Simulation summary

r²SCAN's bands fitted to HSE06's (with spin-orbit coupling) predicts that monoclinic Cu₂ZrSe₂S (C2/m, #12) (temperature: 600, bands: hse06, doping: 19) has a signed HSE06+SOC energy gap of the underlying bands (negative = overlap) of 1.15 eV.